First-principles data

cesium beryllium bismuth arsenide Cs4BeBiAs (P2_1/m), temperature: 300
functional: Boltzmann equation in r²SCAN+rVV10
mean lattice thermal conductivity in r2SCAN with dispersion forces at 300 K: 0.45 W/(m K)
lattice thermal conductivity in its worst direction at 300 K by the Boltzmann equation in r2SCAN: 0.44 W/(m K)
ratio of the best direction's lattice thermal conductivity to the worst's at 300 K by the Boltzmann equation in r2SCAN: 1.06
mean width of the phonons, as a share of their frequency, at 300 K by the Boltzmann equation in r2SCAN: 4.99 %
share of the lattice thermal conductivity that is tunnelling between modes at 300 K by the Boltzmann equation in r2SCAN: 19.57 %